Formula  Space group  Theory  Result
monoclinic CsCaAsO4  P2_1/m  r2SCAN  effective mass of holes in the b direction 2.4 m_e; hole effective mass at 2° from the a axis 18 m_e
CuSnAsSe3  P21/m  r2SCAN  effective mass of holes in the b direction 0.17 m_e; hole effective mass at 14° from the a axis 0.53 m_e; m* of holes at 14° from the normal to (001) 1.9 m_e
orthorhombic LiAgCu2O2  Ibam  r2SCAN  effective mass of holes in the c direction 0.63 m_e; hole effective mass along the a axis 1.9 m_e; effective mass of holes in the b direction 15 m_e
C12H32Br2NiO4S6  P-1  r²SCAN+rVV10  effective hole mass m_h parallel to [110] 13 m_e
monoclinic K3CuPd2F9  C2/m  r2SCAN  hole effective mass at 2° from [10−1] 0.74 m_e; effective mass of holes in the b direction 2.0 m_e; hole effective mass at 18° from [101] 2.3 m_e
C11H9ClN2O4  P-1  r²SCAN+rVV10  m* of holes at 14° from the normal to (001) 2.4 m_e; m_h* (7° from b) 5.9 m_e; hole mass 3° off the bc-plane normal 40 m_e
rhombohedral K3VO3Se  R3c  r2SCAN  m_h* (ab plane) 38 m_e; effective mass of holes in the c direction 11 m_e
MgInBr3  Pnma  r²SCAN+rVV10  hole effective mass along the a axis 0.65 m_e; effective mass of holes in the b direction 1.1 m_e; effective mass of holes in the c direction 4.3 m_e
triclinic C12H13N5O2S  P-1  r²SCAN+rVV10  hole effective mass at 15° from the a axis 10 m_e; m* of holes at 14° from the normal to (001) 41 m_e
orthorhombic K2OsCOBr5  Pnma  r²SCAN+rVV10  effective mass of holes in the c direction 1.4 m_e; hole effective mass along the a axis 6.8 m_e; effective mass of holes in the b direction 18 m_e
monoclinic KCaGeCl5  C2/c  r²SCAN+rVV10  hole mass 11° off the bc-plane normal 0.69 m_e; effective hole mass along a direction tilted 11° from the c axis 7.3 m_e; effective mass of holes in the b direction 11 m_e
double perovskite Sr2NdSbO6  -  r2SCAN  effective mass of holes in the b direction 4.3 m_e; hole mass 26° off the bc-plane normal 5.0 m_e; hole effective mass at 7° from [10−1] 5.7 m_e